Calculated properties

With PBEsol, we obtain for ZrSnS₄ (Cmmm, orthorhombic) a unit-cell volume (12 atoms) of 272.9 Å³.
Calculations on AlP₂N₃ (Fmm2, orthorhombic) with r2SCAN+rVV10 yield a unit-cell volume of 261.2 Å³, a number of atoms in the cell of 24 and a volume per atom of 10.88 Å³.
With r2SCAN, we obtain for MnFeNi6 (P4/mmm) a unit-cell volume (Z = 1) of 88.00 Å³.
Calculations on InGa₂Sb₃ (Imm2, orthorhombic) with PBEsol yield a unit-cell volume of 365.8 Å³ and a number of formula units Z of 2.
With r2SCAN, we obtain for KTaO₃ (Cmmm, orthorhombic) a unit-cell volume (Z = 4) of 268.4 Å³.
Calculations on NaRuO₂ (C2/m, monoclinic) with r2SCAN yield a unit-cell volume of 86.08 Å³, a number of atoms in the cell of 8 and a volume per atom of 10.76 Å³.
Calculations on Pb₂HfTiO₆ (Fm3̄m, cubic) with PBEsol yield a unit-cell volume of 519.9 Å³ and a number of formula units Z of 4.
With rev-vdW-DF2, we obtain for Pt (Fm-3m) a unit-cell volume of 61.84 Å³ and a number of atoms in the cell of 4.
Calculations on In3GaTe4 (I-42m) with PET-MAD-S 1.6 (machine-learned potential) yield a unit-cell volume of 511.4 Å³ and a number of atoms in the cell of 16.
With PBEsol, we obtain for GeTiO4 (P21/c) a unit-cell volume (12 atoms) of 118.8 Å³ and a volume per atom of 9.896 Å³.
With PBEsol, we obtain for GeSi₄C (P3m1, trigonal) a unit-cell volume of 102.1 Å³ and a number of atoms in the cell of 6.
Calculations on MgSn₂Br₆ (P3̄1m, trigonal) with MACE-MPA-0 (machine-learned potential) yield a unit-cell volume (9 atoms) of 295.9 Å³.